C10H9BrCuNS (#2)
functional: r²SCAN+rVV10
formation energy relative to the convex hull: 264 meV per atom
cohesive energy: 4.84 eV per atom
ρ: 2.07 g/cc

Ga3 Si1 Sr3 (#12)
functional: r2SCAN meta-GGA
⟨V_Bader⟩(Sr): 21.7 Å^3
⟨V_Bader⟩(Ga): 32.7 Å^3
⟨V_Bader⟩(Si): 27.5 Å^3

Ca1 In1 Pt1 (#189)
functional: r2SCAN meta-GGA
interband part of Im ε(ω) at a photon energy of 3 eV: 11
interband part of Im ε(ω) at a photon energy of 5 eV: 5.0

monoclinic hafnium(IV) oxide, V_O, site multiplicity 4, Wyckoff letter e, coordinates 0.43 0.17 0.66
functional: HSE06 hybrid DFT
remark: further charges may be stable
PL band width W(300 K) for hole capture by the +1 state: 0.69 eV